Rb3K5H8 (R-3m) by DFT-r2SCAN → valence-band separation E<sub>v1</sub> − E<sub>v2</sub> 0.06 eV
CaCu<sub>2</sub>O<sub>4</sub> (I4<sub>1</sub>/amd) by DFT-r2SCAN → valence-band separation E<sub>v1</sub> − E<sub>v2</sub> 0.06 eV